DFT results

1. MnNi2Pt9 [P4/mmm]: r2SCAN magnetisation μ_0M 0.55 T